r2SCAN run on Al₄CuNi (space group P4/mmm) finished: total magnetic moment per atom = 0.00 μB per atom